With r²SCAN+U, we obtain for CdNi2O4 (#141) a magnetic moment per formula unit of 2.00 μB. With PBE0, we obtain for Ba31O30(OH)Br (I4mm) a magnetic moment per formula unit of 0.00 μB. With r²SCAN, we obtain for CuMgP2O7 (#15) (remark: another spin order may be lower) a magnetic moment per formula unit of 1.00 μB. With r²SCAN+U, we obtain for CuCoFeO4 (#74) a magnetic moment per formula unit of 3.95 μB. With r²SCAN+rVV10, we obtain for NbCrP3 (C2/m) a magnetic moment per formula unit of 0.00 μB. With r²SCAN+D3, we obtain for TeSe2 (P21212) a magnetic moment per formula unit of 0.00 μB. With GGA-PBEsol, we obtain for MnRu3 (#123) a magnetic moment per formula unit of 0.00 μB. With r²SCAN, we obtain for LiYb2MgSn2 (#187) a magnetic moment per formula unit of 0.00 μB. With r²SCAN, we obtain for NaNi28Zn22Ga5 (#12) a magnetic moment per formula unit of 0.00 μB. With GGA-PBE, we obtain for NiAs-type chromium arsenide (remark: other calculations of this phase find no net moment) a magnetic moment per formula unit of 2.32 μB. Calculations on TiAg2Au (#139) with HSE (remark: doubtful: it relaxed to a cell whose proportions differ from the given one's by over 8%; another spin order may be lower) yield a magnetic moment per formula unit of 1.78 μB. Calculations on Co2PtNiSi4 (Amm2) with WC yield a magnetic moment per formula unit of 0.50 μB. With PBE+U, we obtain for YTlNi2F8 (#97) (remark: another spin order may be lower) a magnetic moment per formula unit of 4.00 μB. Calculations on LiSi2N3 (#60) with HSE yield a magnetic moment per formula unit of 0.00 μB. Calculations on Ba2YPd3 (#115) with r²SCAN yield a magnetic moment per formula unit of 0.00 μB. With r²SCAN+rVV10, we obtain for Y4SbP2 (Cmcm) a magnetic moment per formula unit of 0.00 μB. With r²SCAN+rVV10, we obtain for CuMgZn8S9I (#26) a magnetic moment per formula unit of 0.00 μB. Calculations on Nb19Ge5 (#147) with r²SCAN yield a magnetic moment per formula unit of 0.00 μB. With r²SCAN+rVV10, we obtain for La4CoTe2 (#139) a magnetic moment per formula unit of 0.00 μB. Calculations on SrCaIrGaO6 (#8) with HSE (remark: another spin order may be lower) yield a magnetic moment per formula unit of 2.0 μB. Calculations on ScRh3Tl2 (#164) with r²SCAN yield a magnetic moment per formula unit of 0.00 μB. Calculations on FeTe2O5Br (#14) with AM05 yield a magnetic moment per formula unit of 0.00 μB. Calculations on Sr2MgWO6 (I4/m) with HSE yield a magnetic moment per formula unit of 0.00 μB. With mBEEF, we obtain for MnNiCo6B4 (Amm2) (remark: another spin order may be lower) a magnetic moment per formula unit of 10.81 μB. Calculations on KTi2Sb2H (#123) with r²SCAN+rVV10 yield a magnetic moment per formula unit of 0.00 μB. Calculations on Li3Mn2Ni2O8 (#2) with PBE+U (remark: another spin order may be lower) yield a magnetic moment per formula unit of 9.0 μB. With r²SCAN, we obtain for BeSiO3 (C222) a magnetic moment per formula unit of 0.00 μB. With WC, we obtain for UNi5Si3 (#123) a magnetic moment per formula unit of 0.00 μB. With r²SCAN, we obtain for lutetium oxyselenide (#164) a magnetic moment per formula unit of 0.00 μB. Calculations on LiBiSe2 (#141) with r²SCAN yield a magnetic moment per formula unit of 0.00 μB. Calculations on NaLi3Ag2Sb2 (#115) with r²SCAN yield a magnetic moment per formula unit of 0.00 μB. Calculations on SrMo4O12 (#229) with r²SCAN+U yield a magnetic moment per formula unit of 0.5 μB.